We ran r2SCAN on hexagonal Y₅Ge₃ (space group P6₃/mcm) and found that its vibrational entropy (50 K) is 32.0 J/(mol K), its vibrational entropy (100 K) is 108.8 J/(mol K), its vibrational entropy (200 K) is 224.8 J/(mol K), its vibrational entropy (298 K) is 300.0 J/(mol K), its vibrational entropy (600 K) is 436.8 J/(mol K) and its vibrational entropy (1000 K) is 537.6 J/(mol K).
We ran PBEsol+DMFT on orthorhombic RuPdAl₂ (space group Cmmm) and found that its electronic heat capacity coefficient γ is 1.960 mJ/(mol K²).
When rhombohedral Pd₂NiGe₄ (space group R-3m) is calculated with PBEsol+DMFT, the electronic heat capacity coefficient γ is 6.972 mJ/(mol K²).
When monoclinic Au₅In₂ (space group C2/m) is calculated with r2SCAN, the energy above hull is 29 meV/atom, the cohesive energy is 3.26 eV/atom, the states at Fermi level is 0.29 per eV per atom, the unenhanced Sommerfeld coefficient is 4.76 mJ/(mol K²), the density is 14.75 g/cm³ and the formation energy with spin-orbit coupling is -0.133 eV/atom.
When alpha-magnesium sesquicarbide (Mg2C3) is calculated with r2SCAN, the volume at 300 K is 12.70 Å³/atom, the density at 300 K is 2.21 g/cm³, the static bulk modulus is 94 GPa, the bulk modulus at 0 K is 91 GPa, the bulk modulus at 300 K is 90 GPa and the heat capacity at constant pressure at 300 K is 84.5 J/(mol K). Experiment gives it a density of 2.204 g/cm³ (X-ray). Experiment gives Mg2C3 (β, monoclinic, C2/m) a bulk modulus of 103 GPa.
We ran PBEsol+DMFT on tetragonal LaIrRhSnP(100) (space group P4/nmm) (film 6.2 angstroms in thickness) and found that its electronic heat capacity coefficient γ is 4.960 mJ/(mol K²).
When BaCu4SnP2 (space group P4/mmm) is calculated with r2SCAN, the energy above hull is 48 meV/atom, the cohesive energy is 3.84 eV/atom, the states at Fermi level is 0.36 per eV per atom, the unenhanced Sommerfeld coefficient is 6.72 mJ/(mol K²), the density is 6.26 g/cm³ and the formation energy with spin-orbit coupling is -0.381 eV/atom.
When cubic ScMgCu₄ (space group F-43m) is calculated with r2SCAN, the energy above hull is 0.0 meV/atom, the cohesive energy is 3.78 eV/atom, the states at Fermi level is 0.45 per eV per atom, the unenhanced Sommerfeld coefficient is 6.36 mJ/(mol K²) and the density is 6.26 g/cm³.
We ran PBEsol+DMFT on orthorhombic Nb₂TiMo₃ (space group Cmm2) and found that its electronic heat capacity coefficient γ is 18.330 mJ/(mol K²).
When imiterite (Ag₂HgS₂) (space group P2₁/c) is calculated with r2SCAN+rVV10, harmonic, at constant volume, the harmonic heat capacity at 298 K by r2SCAN is 118.0 J/(mol K).
We ran r2SCAN on tetragonal LaPdAl₆ (space group P4/mmm) and found that its energy above hull is 0.0 meV/atom, its cohesive energy is 4.24 eV/atom, its states at Fermi level is 0.24 per eV per atom, its unenhanced Sommerfeld coefficient is 4.48 mJ/(mol K²) and its density is 4.33 g/cm³.
When tetragonal Ni₅Ag₄ (space group I4/mmm) (at the lattice parameters of Pd₅Ag₄) is calculated with PBEsol+DMFT, the electronic heat capacity coefficient γ is 134.46 mJ/(mol K²).